First-principles data

Compound, Space group, Method, Result
monoclinic iridium palladium germanide (Ir2PdGe), "P2_1/m, monoclinic", r²SCAN, unit cell volume 482.2 Å³; number of atoms in the cell 32
Sc2Ga, I4/mmm, PBEsol, cell volume V 120.8 Å³; number of formula units Z 2
rhombohedral strontium tin iodide (Sr2SnI6), "R-3m, rhombohedral", PET-OMAD-S+D3(BJ) (machine-learned potential), "unit-cell volume (hexagonal axes, 27 atoms) 1059 Å³; volume per atom 39.24 Å³"
trigonal strontium hafnium tin sulfide (Sr2HfSnS6), "P-3m1, trigonal", MACE-MPA-0 (machine-learned potential), volume of the conventional unit cell 256.2 Å³; number of atoms in the cell 10